How well do first-principles methods describe Na3As (P63/mmc)?

### Formation energy
| source | value | notes |
|---|---|---|
| PET-OMat-S (machine-learned potential) | -0.416 eV/atom | calculated |
| DFT-PBE | -0.42 eV/atom | calculated |
| DFT-r2SCAN | -0.551 eV/atom | calculated |
| PET-OMAD-S (machine-learned potential) | -0.401 eV/atom | calculated |
| r²SCAN+rVV10 | -0.544 eV/atom | calculated |
| HSEsol | -0.477 eV/atom | calculated |
| DFT-PBEsol | -0.401 eV/atom | calculated |
| expt. | -205.02 kJ/mol, or -0.53122 eV/atom | formation enthalpy, single crystal, 298.15 K |
| expt. | -217.7 kJ/mol, or -0.5641 eV/atom | formation enthalpy |
| expt. | -205 kJ/mol, or -0.531 eV/atom | formation enthalpy, single crystal, 298.15 K |

### Heat capacity at 300 K
| source | value | notes |
|---|---|---|
| DFT-PBEsol | 99.16 J/(K mol Na3As) | calculated |
| PET-OMAD-S (machine-learned potential) | 98.24 J/(K mol Na3As) | calculated |
| expt. | 97.769 J/(mol K) | heat capacity, single crystal, 298.15 K |

### Entropy at 300 K
| source | value | notes |
|---|---|---|
| PET-OMAD-S (machine-learned potential) | 160 J/(K mol Na3As) | calculated |
| DFT-PBEsol | 157.8 J/(K mol Na3As) | calculated |
| expt. | 130 J/(mol K) | standard entropy, single crystal, 298.15 K |